Y2Fe4SnSi3 in #38
functional: hybrid DFT (HSE06)
unit cell volume: 345.0 Å³
number of formula units Z: 2

In8As7P in F-43m
functional: r2SCAN+rVV10
unit-cell volume: 1777 Å³
number of atoms in the cell: 64
volume per atom: 27.77 Å³

InAl4PN6 in P3m1
functional: PET-OMat-S (machine-learned potential)
unit-cell volume: 139.3 Å³
number of atoms in the cell: 12

zirconium nitride fluoride (ZrNF) in #216
functional: AM05
conventional cell volume: 138.2 Å³
number of atoms in the cell: 12

perovskite caesium cadmium fluoride
functional: DFT (PBEsol)
volume of the unit cell (5 atoms): 89.14 Å³

Li2PbSiTe4 in I-42m
functional: HSE06+D3
unit cell volume (Z = 2): 431.5 Å³
volume per atom: 26.97 Å³

SrSnO2 in #59
functional: r2SCAN+rVV10
volume of the conventional unit cell (8 atoms): 164.1 Å³

Sr3CaSi2S8 in #1
functional: DFT (r2SCAN)
cell volume V: 339.4 Å³
number of formula units Z: 1

Y2Rh12As7 in #147
functional: DFT (r2SCAN)
cell volume: 330.3 Å³
number of atoms in the cell: 21
volume per atom: 15.73 Å³

Ag2CoAl3 in #123
functional: MS0
volume of the conventional unit cell: 86.21 Å³
number of formula units Z: 1
volume per atom: 14.37 Å³

Ti3AlC in #221
functional: hybrid DFT (HSE06)
unit-cell volume (5 atoms): 71.26 Å³
volume per atom: 14.25 Å³

BaTa2O3(AsO4)2 in #155
functional: DFT (r2SCAN)
unit cell volume (hexagonal axes): 701.3 Å³
number of atoms in the cell: 48

D023 zirconium trialuminide in #139
functional: PET-MAD-S 1.6 (machine-learned potential)
cell volume (16 atoms): 276.8 Å³
volume per atom: 17.30 Å³

marcasite-type ruthenium diantimonide
functional: PBE+D3
unit-cell volume (6 atoms): 126.5 Å³

ZrFe4P2 in #136
functional: DFT (r2SCAN)
volume of the unit cell: 179.2 Å³
number of formula units Z: 2

InCuSn in #139
functional: DFT (PBE)
cell volume (12 atoms): 263.8 Å³

Ba2AgGa4Ge3 in #115
functional: DFT (r2SCAN)
unit cell volume: 229.8 Å³
number of formula units Z: 1

ErTiGe in #129
functional: DFT (PBE)
cell volume V: 123.9 Å³
number of atoms in the cell: 6

LaMo2O6 in P21
functional: r2SCAN+U
unit cell volume (18 atoms): 251.5 Å³
volume per atom: 13.97 Å³

zinc-blende AlP in F-43m
functional: PET-OMAD-S (machine-learned potential)
cell volume: 163.7 Å³
number of formula units Z: 4

Ti5Co in #123
functional: DFT (PBEsol)
cell volume (Z = 1): 91.43 Å³

Cu2FeGaS4 in #4
functional: DFT (r2SCAN)
volume of the conventional unit cell: 294.2 Å³
number of atoms in the cell: 16

NbV2Pb6 in C222
functional: DFT (r2SCAN)
cell volume V (Z = 2): 433.7 Å³

Co3Rh5 in P63/mmc
functional: DFT (r2SCAN)
unit-cell volume (16 atoms): 206.4 Å³
volume per atom: 12.90 Å³

Mo2Mn3Al in #194
functional: DFT (r2SCAN)
volume of the unit cell (12 atoms): 165.6 Å³
volume per atom: 13.80 Å³

ScInO3 in #167
functional: DFT (PBE)
conventional cell volume (hexagonal axes, 30 atoms): 380.5 Å³

Cd3MgS2Te2 in Pmm2
functional: PET-OMat-S+D3(BJ) (machine-learned potential)
unit-cell volume: 231.6 Å³
number of formula units Z: 1

1T-titanium(IV) selenide
functional: PBE+D3(BJ)
volume of the unit cell: 61.51 Å³
number of atoms in the cell: 3

zinc-blende InP in F-43m
functional: DFT (PBEsol)
conventional cell volume: 202.7 Å³
number of formula units Z: 4

BaPI in #9
functional: DFT (PBEsol)
volume of the unit cell (12 atoms): 418.1 Å³
volume per atom: 34.85 Å³

W2HI5 in #38
functional: r2SCAN+U+rVV10
cell volume (16 atoms): 560.6 Å³

BaEuWO5 in #62
functional: DFT (r2SCAN)
volume of the unit cell (Z = 4): 453.8 Å³
volume per atom: 14.18 Å³